## Ge₂WSe₇ in #3
r²SCAN+rVV10 results
volume: 26.6 Å³/atom

## TaV₂Ni₆Cd₃ in #65
GGA-PBEsol results
volume: 13.4 Å³/atom

## ScAsS2 in P1
PET-MAD-S 1.6 (machine-learned potential) results
volume: 24.0 Å³/atom

## Cu₃ScS₄ in #65
PET-OMat-S (machine-learned potential) results
volume: 15.9 Å³/atom

## PaRuGe in #11
r²SCAN results
volume: 18.9 Å³/atom

## Cs₂LiYI₆ in #225, -1% uniaxial strain along [110]
MS-PBEl results
volume: 46.2 Å³/atom

## Cs2RbBiTe3 in P213
r²SCAN+rVV10 results
volume: 47.1 Å³/atom

## Mo₇WCr in #42
GGA-PBEsol results
volume: 14.9 Å³/atom

## TlAgF2 in Amm2
r²SCAN results
volume: 16.8 Å³/atom

## GdOsB₄ in #55
r²SCAN results
volume: 10.3 Å³/atom

## Ta₃W₂Mo₂ in #69
HSE results
volume: 16.5 Å³/atom

## InGeTe in #166
r²SCAN+D3(BJ) results
volume: 31.2 Å³/atom

## TlSn₂Br₅ in #33
r²SCAN+rVV10 results
volume: 31.9 Å³/atom

## As₂STeSe in #10
rVV10 results
volume: 25.1 Å³/atom

## ScNiZn3Bi4 in Pm
r²SCAN+rVV10 results
volume: 22.8 Å³/atom

## SrOs₂O₈ in #12
r²SCAN+rVV10 results
volume: 16.0 Å³/atom